{"formula": "ZnCa2O3", "sg": "Pnma", "xc": "PBEsol", "lowest zone-center optical phonon frequency (negative if imaginary) [1/cm]": 76.20, "orientationally averaged electronic relative permittivity εr,∞": 4.173, "polarization-averaged long-wavelength refractive index": 2.043}
{"formula": "Ti2AuC", "sg": "R-3m", "xc": "PBEsol", "lowest zone-center optical phonon frequency (negative if imaginary) [1/cm]": 90.87, "300 K lattice-scattering resistivity in the basal plane [uOhm cm]": 34.65, "phonon resistivity ρph parallel to c at T = 300 K [uOhm cm]": 86.44, "electron-phonon coupling constant λ": 0.661, "mean free path le of conduction electrons at 300 K [nm]": 2.947}
{"formula": "W3SiGe5", "sg": "C2", "case": "+3.6% shear deformation between [001] and [010]", "xc": "PBEsol", "lowest zone-center optical phonon frequency (negative if imaginary) [1/cm]": 113.1}
{"formula": "L12 MnNi3", "sg": "Pm-3m", "case": "-0.8% biaxial strain in the (001) plane", "xc": "HSE12s", "lowest zone-center optical phonon frequency (negative if imaginary) [1/cm]": 160.4}
{"formula": "In2WTi5", "sg": "I4/mmm", "xc": "HSE06", "lowest zone-center optical phonon frequency (negative if imaginary) [1/cm]": -50.71}
{"formula": "Au2NaCsF8", "sg": "Imm2", "xc": "PBEsol", "lowest zone-center optical phonon frequency (negative if imaginary) [1/cm]": -70.55, "orientationally averaged electronic relative permittivity εr,∞": 2.545, "polarization-averaged long-wavelength refractive index": 1.595}
{"formula": "Cu6TeSe6", "sg": "R-3m", "xc": "r2SCAN", "lowest zone-center optical phonon frequency (negative if imaginary) [1/cm]": 40.03}
{"formula": "NbMn2B4", "sg": "Immm", "xc": "PET-OMat-S (machine-learned potential)", "lowest zone-center optical phonon frequency (negative if imaginary) [1/cm]": 208.7}